Simulation summary

r²SCAN+U predicts that CaCo3Ti4O12 (space group R3) (remark: the magnetic order is undecided) has a magnetic moment of 0.5 μB/atom.